Calculations on Sr2ScO3Cl (P4/nmm) with MACE-MPA-0 (machine-learned potential) yield an elastic modulus C44 of 32.83 GPa, an isotropic Poisson ratio (VRH) of 0.262, a longitudinal sound velocity vl (polycrystalline) of 5.504 km/s, an aggregate shear-wave velocity VS of 3.126 km/s and a Debye temperature from elastic constants of 400.4 K. With r2SCAN+rVV10, we obtain for CuMnTe4 (P21/c) a mean Bader charge on copper atoms of 0.31 e, a mean Bader charge on manganese atoms of 0.94 e and a mean Bader charge on tellurium atoms of -0.31 e. Calculations on Sr2Zn3Ga4Al (P-4m2, No. 115) with r²SCAN yield a Sr 4d PDOS at EF (states/eV/Sr atom) of 0.34, a Zn 3d PDOS at EF (states/eV/Zn atom) of 0.013, a Ga 4s PDOS at EF (states/eV/Ga atom) of 0.034, a Ga 4p PDOS at EF (states/eV/Ga atom) of 0.42 and an Al 3p PDOS at EF (states/eV/Al atom) of 0.14. Calculations on Co6Ni5Rh (Cmmm, No. 65) with r²SCAN yield a magnetic moment per atom of 1.32 μB/atom.